{"compound": "NiSeO2", "space_group": "#1", "method": "r2SCAN+U shifted to the HSE06 gap", "zero-frequency electronic refractive index": 2.19, "high-frequency dielectric constant ε∞": 4.78, "n(589 nm)": 2.36, "birefringence in the long-wavelength limit": 0.181, "birefringence Δn at 589 nm": 0.240, "direct-transition absorption onset at α = 1 × 10⁴ cm⁻¹ [eV]": 2.54}
{"compound": "Ca2HgO2Cl2", "space_group": "C2/m", "method": "DFT-r2SCAN", "band gap pressure coefficient [meV/GPa]": 63.2, "calculated bandgap volume deformation potential αV [eV]": -2.90, "calculated volume deformation potential of the minimum direct band gap [eV]": -2.70, "hydrostatic bulk modulus [GPa]": 45.9}
{"compound": "Zr2CrAu", "space_group": "#225", "system": "on the lattice of Zr2MoAu", "method": "PBEsol+DMFT", "largest paramagnetic-state d-shell local moment at long times [Bohr magnetons]": 1.566, "largest instantaneous d-shell magnetic moment [Bohr magnetons]": 2.521, "quasi-particle mass in units of the bare band mass": 1.978}
{"compound": "anticotunnite Li2O", "system": "+3% biaxial strain in the (100) plane", "method": "DFT-r2SCAN", "hole effective mass (harmonic mean over directions) [m₀]": 1.577}
{"compound": "stannite Cu2HgSiTe4", "space_group": "#121", "system": "+1% biaxial strain in the (110) plane", "method": "DFT-HSE06", "calculated lowest direct bandgap [eV]": 0.796, "E(ε) − E(0) [meV atom⁻¹]": 1.663, "mean biaxial stress (tension positive) [GPa]": 0.946}
{"compound": "Ga2SnSb", "space_group": "#122", "method": "r2SCAN+rVV10", "plasma frequency [eV]": 4.22, "rms Fermi velocity ⟨v_F²⟩^(1/2) [×10⁵ m/s]": 6.13, "electrical resistivity times electron MFP [×10⁻¹⁶ Ω m²]": 19.1, "smallest intraband plasma frequency [eV]": 4.08, "ωp,max [eV]": 4.50, "product of bulk resistivity and mean free path (ρ0λ) along the optimal axis [×10⁻¹⁶ Ω m²]": 17.8}
{"compound": "LaInF6", "space_group": "#225", "system": "+1% biaxial strain in the (001) plane", "method": "DFT-HSE06", "remark": "without LO-TO splitting", "highest Γ-point phonon frequency [cm-1]": 573}
{"compound": "CsInThCl6", "space_group": "#163", "method": "r2SCAN+rVV10 shifted to the HSE06 gap", "ordinary refractive index at 589 nm": 1.76, "c-axis refractive index at 589 nm": 1.70}
{"compound": "SmPO4", "space_group": "#14", "method": "B3LYP", "high-frequency dielectric constant ε∞": 3.14}
{"compound": "WMoSeS3", "space_group": "#156", "system": "electron transport", "method": "HSE06 + spin-orbit coupling", "thermopower at 900 K for a doping level of 1e+18 cm⁻³ [μV K⁻¹]": -574, "thermopower at 900 K for a doping level of 1e+19 cm⁻³ [μV K⁻¹]": -390, "thermopower at 900 K for a doping level of 1e+20 cm⁻³ [μV K⁻¹]": -204, "thermopower at 900 K for a doping level of 1e+21 cm⁻³ [μV K⁻¹]": -113}
{"compound": "ScVFe", "space_group": "Imma", "method": "DFT-r2SCAN", "V/N [Å^3/atom]": 16}
{"compound": "CaCu2O3", "space_group": "Pmmn", "system": "Ca 2p core level, reference: calcium, in space group 225", "method": "DFT-r2SCAN", "binding energy with respect to the top of the valence band [eV]": 344.51, "BE shift [eV]": -1.69, "initial-state term of the binding energy shift ΔEB [eV]": -3.89, "core-hole screening contribution to the binding energy shift [eV]": 2.20}
{"compound": "Zn2TeS", "space_group": "#115", "method": "r2SCAN + spin-orbit coupling", "magnitude of the valence-band spin splitting [meV]": 0.00, "conduction-band spin splitting Δc [meV]": 0.00}
{"compound": "MgSnN2", "space_group": "#122", "system": "at 300 K", "method": "DFT-r2SCAN", "median free path of the heat carriers [nm]": 270, "median vg of heat-carrying phonons [km/s]": 3.9, "median relaxation time of heat-carrying phonons [ps]": 65}
{"compound": "BeSe(110)/SnO(001) heterostructure, fit 2", "method": "r2SCAN+rVV10 with HSE06 band edges", "valence band offset ΔEv (positive if lower in SnO) [eV]": -1.14, "conduction band offset ΔEc (positive if lower in SnO) [eV]": 1.95}
{"compound": "KNbO3", "space_group": "#38", "system": "+4.5% shear strain between [001] and [100]", "method": "revPBE0", "remark": "doubtful: the cells may differ in a second way, such as a distortion that only some of them made, so their differences needn't come from the stated change", "calculated lowest direct bandgap [eV]": 5.400}
{"compound": "Zn2TiGeO6", "space_group": "#146", "method": "DFT-r2SCAN", "heat of formation [eV atom⁻¹]": -2.2}
{"compound": "SrAg2Se2", "space_group": "#166", "method": "DFT-r2SCAN", "remark": "elastically unstable", "C11 [GPa]": 103, "C12 [GPa]": 40.4, "C13 [GPa]": 30.1, "C33 [GPa]": 75.2, "C44 [GPa]": -1.1, "C14 [GPa]": -12.4}
{"compound": "TaBrCl4", "space_group": "P-1", "method": "r2SCAN+rVV10", "average QTAIM charge of Ta [e]": 2.52, "average QTAIM charge of Br [e]": -0.52, "average QTAIM charge of Cl [e]": -0.50}
{"compound": "kappa-Al2O3", "system": "(110)-oriented surface, top layer AlO (out of Al5O8), then Al4O7 (out of Al5O8) and Al6O8, from the bulk band edges", "method": "DFT-HSE06", "surface ionization potential [eV]": 8.1}
{"compound": "ScPt2", "space_group": "#62", "method": "DFT-r2SCAN", "electronic density of states N(EF) with SO coupling [per eV per atom]": 0.35, "atomisation energy per atom including spin-orbit effects [eV atom⁻¹]": 5.91}
{"compound": "MgZrAu2Ga2", "space_group": "#187", "method": "DFT-r2SCAN", "shear modulus G [GPa]": 40.1, "elastic modulus (E) [GPa]": 107, "Poisson's ratio ν": 0.33, "crystallographic density Dx [g cm⁻³]": 9.89, "hydrostatic bulk modulus [GPa]": 102, "universal elastic anisotropy index": 1.3}
{"compound": "YZn2AlGa", "space_group": "#22", "method": "BLYP", "DOS near EF (about ±0.4 eV) [states/eV per atom]": 0.288}
{"compound": "K3AcNp2Se6", "space_group": "#12", "method": "r2SCAN+rVV10", "Np spin moment magnitude (with SOC) [Bohr magnetons]": 3.62, "net spin magnetic moment including spin–orbit interaction [μB per formula unit]": 7.75}
{"compound": "WFeRu2", "space_group": "#123", "method": "DFT-r2SCAN", "Vzz at the Fe nucleus [×10²¹ V/m²]": 3.99, "Fe quadrupolar asymmetry parameter ηQ": 0.00, "Vzz at the Ru nucleus [×10²¹ V/m²]": 5.26, "Ru quadrupolar asymmetry parameter ηQ": 0.42, "magnitude of the Ru quadrupole coupling constant [MHz]": 58.6, "frequency of the uppermost Ru NQR line [MHz]": 17.0}
{"compound": "BaSr3Ca2Mo2O12", "space_group": "#160", "system": "hole carriers", "method": "r2SCAN + spin-orbit coupling", "maximum PF/τ at 300 K [×10¹⁰ W/(m K² s)]": 27, "maximum PF/τ at 600 K [×10¹⁰ W/(m K² s)]": 43, "maximum PF/τ at 900 K [×10¹⁰ W/(m K² s)]": 50}
{"compound": "Pd8GaGe2", "space_group": "#12", "method": "r2SCAN with the coupling to phonons", "Sommerfeld constant γ from r2SCAN [mJ/(mol K²)]": 15.58}
{"compound": "phoenicochroite (Pb2CrO5)", "method": "DFT-r2SCAN", "r.m.s. amplitude of vibration of oxygen parallel to the a axis at 298 K [Å]": 0.145, "RMS atomic displacement (O, b axis, 298 K) [Å]": 0.174, "r.m.s. amplitude of thermal vibration of O along the c-axis at T = 298 K [Å]": 0.161}
{"compound": "Gd2Zn(SO4)2(TeO3)2", "space_group": "P-1", "method": "DFT-r2SCAN", "S–O nearest-neighbor distance [Å]": 1.47, "Te–O nearest-neighbor distance [Å]": 1.88, "Zn–O nearest-neighbor distance [Å]": 2.02, "Gd–O nearest-neighbor distance [Å]": 2.30}
{"compound": "Li2CeSnS4", "space_group": "#10", "method": "DFT-r2SCAN", "Li–S nearest-neighbor distance [Å]": 2.72, "Sn–S nearest-neighbor distance [Å]": 2.76, "Ce–S nearest-neighbor distance [Å]": 2.80}
{"compound": "CoGa4", "space_group": "R-3m", "method": "DFT-r2SCAN", "Co–Ga nearest-neighbor distance [Å]": 2.39}
{"compound": "Ti2Cu", "space_group": "#63", "method": "DFT-r2SCAN", "mean Ti Bader volume [Å^3]": 14.1, "mean Cu Bader volume [Å^3]": 17.2}